When Tl$_{2}$AuSbSe$_{3}$ [P2$_{1}$3] is calculated with r2SCAN+rVV10, the unit cell volume is 831.9 Å³ and the number of atoms in the cell is 28. We ran DFT (LDA) on cubic GaP and found that its conventional cell volume (Z = 4) is 160.5 Å³. We ran PET-MAD-S 1.6 (machine-learned potential) on PdCu2Sn2 [P-6m2] and found that its unit cell volume is 90.04 Å³ and its number of formula units Z is 1. We ran DFT-r2SCAN on Li$_{2}$Cu$_{2}$O$_{3}$ [Pnnm] and found that its volume of the unit cell is 269.9 Å³ and its number of formula units Z is 4. We ran DFT-HSE06 on HfAuAgZn [F$\bar{4}$3m] and found that its volume of the conventional unit cell is 280.9 Å³ and its number of formula units Z is 4. We ran DFT-HSE06 on BaBiSbO$_{6}$ [P312] and found that its volume of the conventional unit cell (9 atoms) is 149.0 Å³ and its volume per atom is 16.56 Å³. When TaNiB [Cmcm] is calculated with WC, the volume of the unit cell is 131.3 Å³ and the number of atoms in the cell is 12. We ran DFT-r2SCAN on Zn$_{2}$SnGeSb$_{4}$ [I$\bar{4}$] and found that its cell volume V is 480.1 Å³ and its number of formula units Z is 2. When Nb$_{2}$InSn [Cm] is calculated with DFT-r2SCAN, the volume of the unit cell (152 atoms) is 3268 Å³ and the volume per atom is 21.50 Å³. When Cu$_{4}$HgSn [F$\bar{4}$3m] is calculated with DFT-r2SCAN, the volume of the conventional unit cell (24 atoms) is 354.5 Å³ and the volume per atom is 14.77 Å³. When Y$_{2}$MgCu$_{2}$ [P4/mbm] is calculated with DFT-r2SCAN, the unit cell volume is 215.8 Å³, the number of atoms in the cell is 10 and the volume per atom is 21.58 Å³. We ran r2SCAN+rVV10 on Cd$_{8}$Te$_{7}$Cl$_{2}$ [Cm] and found that its cell volume V (Z = 2) is 1183 Å³. When VS$_{2}$ [P4$_{2}$/mnm] is calculated with DFT-PBEsol, the unit-cell volume is 100.1 Å³ and the number of atoms in the cell is 6. When SrCuSn [P6$_{3}$/mmc] is calculated with vdW-DF3-opt1, the unit cell volume (6 atoms) is 156.4 Å³ and the volume per atom is 26.07 Å³. When Mg$_{5}$ZnS$_{2}$Te$_{4}$ [Cm] is calculated with DFT-PBEsol, the volume of the conventional unit cell (Z = 2) is 682.7 Å³. We ran vdW-DF-cx on Be$_{4}$TeSe$_{3}$ [P3m1] and found that its conventional cell volume is 148.0 Å³ and its number of formula units Z is 1.